According to DFT-PBE, NbPdCu4 [F-43m] has a net moment per formula unit of 0.00 μB.
At the r2SCAN+D4 level, L12 Fe$_3$Pt [Pm-3m] shows a net moment per formula unit of 9.33 μB.
At the DFT-r2SCAN level, orthorhombic Ni$_5$PdGa$_2$ [Pbam] shows a net moment per formula unit of 1.85 μB.
According to DFT-r2SCAN, rhombohedral KBi$_2$CuS$_4$ [R3m] has a net moment per formula unit of 0.00 μB.
According to revTPSS, orthorhombic FeSi$_2$ [Cmce] has a net moment per formula unit of 0.00 μB.
According to DFT-r2SCAN, tetragonal TaRu$_4$Al$_3$ [P4/mmm] has a net moment per formula unit of 0.00 μB.
According to DFT-r2SCAN, trigonal ZrW$_2$N$_4$ [P-3m1] has a net moment per formula unit of 0.00 μB.
At the DFT-r2SCAN level, trigonal Gd$_3$O$_4$ [P-3m1] shows a net moment per formula unit of 0.00 μB.
At the DFT-r2SCAN level, orthorhombic AgFeVO$_4$ [Imma] (remark: another spin order may be lower) shows a net moment per formula unit of 4.00 μB.
According to r2SCAN+U, monoclinic K$_2$TlPuF$_6$ [P2$_1$/c] has a net moment per formula unit of 5.0 μB.
At the EV93 level, cubic VRuAgZn [F-43m] (remark: another spin order may be lower) shows a net moment per formula unit of 1.40 μB.
At the DFT-r2SCAN level, rhombohedral BiSc$_4$Te$_3$ [R-3m] shows a net moment per formula unit of 0.00 μB.